Calculated properties

Calculations on RbPbAsO₄ [P2₁/m] with r2SCAN+rVV10 yield a cell volume of 248.2 Å³, a number of atoms in the cell of 14 and a volume per atom of 17.73 Å³.
Calculations on CoNi2Si6 [P-3m1] with PBEsol yield a volume of the unit cell of 114.5 Å³, a number of formula units Z of 1 and a volume per atom of 12.72 Å³.
With r²SCAN, we obtain for Cu5GeP [P4/mmm] a unit-cell volume (7 atoms) of 90.09 Å³.
With r²SCAN, we obtain for Co₂AgCu [Pmma] a unit-cell volume (Z = 2) of 101.5 Å³.
Calculations on MoAu₂ [C2/c] with r2SCAN+rVV10 yield a unit cell volume (Z = 4) of 197.4 Å³.
With PBEsol, we obtain for monoclinic HfO₂ [P2₁/c] a unit cell volume (Z = 4) of 137.0 Å³.
With PET-OMat-S (machine-learned potential), we obtain for Ta₃Co₅ [Cmmm] a cell volume (16 atoms) of 211.9 Å³.
With r²SCAN, we obtain for Au2Al [Pnma] a volume of the conventional unit cell (12 atoms) of 197.6 Å³ and a volume per atom of 16.47 Å³.
With r²SCAN, we obtain for Na₂TiMoO₆ [P3̄1c] a unit cell volume (20 atoms) of 243.6 Å³.
With PBE, we obtain for Hf₂ZrTiO₈ [Cm] a unit cell volume (24 atoms) of 257.0 Å³ and a volume per atom of 10.71 Å³.
With r2SCAN+rVV10, we obtain for Rb₂CrBr₄ [P2₁/c] a cell volume V (14 atoms) of 478.2 Å³ and a volume per atom of 34.16 Å³.
Calculations on GaAl₂Sb₂As [I4̄m2] with PET-MAD-S 1.6 (machine-learned potential) yield a unit cell volume of 324.1 Å³ and a number of formula units Z of 2.
With PBEsol, we obtain for Fr₂MgS₂ [Ibam] a volume of the conventional unit cell of 675.1 Å³ and a number of formula units Z of 4.
Calculations on Ba₁₂Sr₄Ti₁₅GeO₄₈ [Cm] with r2SCANh yield a volume of the conventional unit cell (160 atoms) of 2008 Å³ and a volume per atom of 12.55 Å³.
With r2SCAN+rVV10, we obtain for C₁₆H₂₀Br₄CdN₆O₈ [P1̄] a volume of the conventional unit cell (55 atoms) of 604.5 Å³.
Calculations on Au₆In₂Sn [C2/m] with PBEsol yield a unit cell volume of 343.5 Å³, a number of formula units Z of 2 and a volume per atom of 19.08 Å³.
Calculations on MgCd2TeSe2 [I-4m2] with r2SCAN+rVV10 yield a cell volume V (Z = 2) of 354.0 Å³ and a volume per atom of 29.50 Å³.
With PBEsol, we obtain for In₃GaN₄ [P4̄3m] a conventional cell volume of 115.0 Å³ and a number of formula units Z of 1.
With B3LYP, we obtain for RbAg2SbS4 [P3221] a volume of the conventional unit cell (24 atoms) of 697.2 Å³ and a volume per atom of 29.05 Å³.
With optB88-vdW, we obtain for 1T-HfS₂ a cell volume of 67.41 Å³ and a number of atoms in the cell of 3.
Calculations on Cd₃Hg₂STe₄ [R3m] with PET-OMAD-S+D3(BJ) (machine-learned potential) yield a cell volume V (hexagonal axes, 30 atoms) of 936.3 Å³.
Calculations on Ni₃P [Pm3̄m] with PBEsol yield a volume of the unit cell of 41.07 Å³, a number of atoms in the cell of 4 and a volume per atom of 10.27 Å³.
With PBE, we obtain for HgZnSe2 [P63mc] a cell volume (8 atoms) of 216.6 Å³ and a volume per atom of 27.07 Å³.
With LAK, we obtain for Ba2SrMg [F-43m] a unit cell volume of 772.1 Å³ and a number of formula units Z of 4.
With PBEsol, we obtain for Y₅InSe₄ [I4/m] a cell volume of 484.1 Å³, a number of atoms in the cell of 20 and a volume per atom of 24.21 Å³.
With r²SCAN, we obtain for SrSeO₄ [P2₁/c] a unit-cell volume (24 atoms) of 350.2 Å³.
With r²SCAN, we obtain for TaNb4 [I4/m] a unit cell volume of 180.0 Å³, a number of formula units Z of 2 and a volume per atom of 18.00 Å³.
With r²SCAN, we obtain for CaPd₅ [P4/mmm] a unit cell volume (Z = 2) of 195.7 Å³.
With optB88-vdW, we obtain for TiSnTe₄ [P2/m] a unit cell volume (6 atoms) of 191.2 Å³ and a volume per atom of 31.87 Å³.
With WC, we obtain for SnSi₂O₆ [C2] a conventional cell volume (18 atoms) of 240.5 Å³.
With r2SCANh, we obtain for Y₄Ta₁₂O₃₅S [Pm] a cell volume V of 647.4 Å³ and a number of formula units Z of 1.
Calculations on Sc₃SiTe₂ [C2/m] with PBEsol (remark: doubtful: it relaxed to a cell whose proportions differ from the given one's by over 8%) yield a volume of the unit cell (Z = 2) of 275.1 Å³.